Experimental results

According to lab measurements, TiN (Fm-3m, B1) has a Sommerfeld coefficient of 3.3 mJ/(mol K²).
In the laboratory, URu2Si2 shows a Sommerfeld coefficient of 40 mJ/(mol K²).
In the laboratory, Pd0.9775Ni0.0225 shows a Sommerfeld coefficient of 13.41 mJ/(mol K²).
According to lab measurements, Ta0.60W0.40 (Im-3m, A2 (bcc)) has a Sommerfeld coefficient of 3.08 mJ/(mol K²).
According to lab measurements, Cr has a Sommerfeld coefficient of 1.57 mJ/(mol K²).
According to lab measurements, NbO (ordered defect NaCl) has a Sommerfeld coefficient of 2.48 mJ/(mol K²).
In the laboratory, MoSi2 shows a Sommerfeld coefficient of 0.57 mJ/(mol K²).
According to lab measurements, NbN0.84 has a Sommerfeld coefficient of 3.02 mJ/(mol K²).
According to lab measurements, NpOs2 (Laves phase) has a Sommerfeld coefficient of 204.9 mJ/(mol K²).
In the laboratory, Cu shows a Sommerfeld coefficient of 0.744 mJ/(mol K²).
In the laboratory, Ni (low temperature) shows a Sommerfeld coefficient of 7.28 mJ/(mol K²).
According to lab measurements, Ni3Al has a Sommerfeld coefficient of 35.732 mJ/(mol K²).